First-principles data

Meep, on r2SCAN predicts that Ni$_{2}$WTe$_{2}$ (space group #62) has an extinction ratio of the wire grid at 365 nm of 29.3 dB and a transmission of the wire grid at 365 nm of 65 %.

Meep, on r2SCAN predicts that Mg2Zn17 (space group R-3m) has an extinction ratio of the wire grid at 365 nm of 29.2 dB and a transmission of the wire grid at 365 nm of 82 %.

Meep, on r2SCAN gives SrOs$_{2}$RhIrB$_{4}$ (space group #3) an extinction ratio of the wire grid at 365 nm of 36.5 dB and a transmission of the wire grid at 365 nm of 63 %.